First-principles data

KScSe2 (R-3m), window: 50 130 / r2SCAN meta-GGA / wavenumber of the most intense infrared band in the 50–130 cm⁻¹ region: 109 cm-1 / IIR of the most intense line in the range 50–130 cm⁻¹: 7 km/mol per formula unit / volume-normalised total infrared band strength in the range 50–130 cm⁻¹: 0.07 km/mol per Å³ / IR intensity ratio I_max(50–130 cm⁻¹)/I_total(full spectrum): 0.0 % / highest zone-centre vibrational wavenumber excluding the longitudinal-optical (LO) shift: 279 cm-1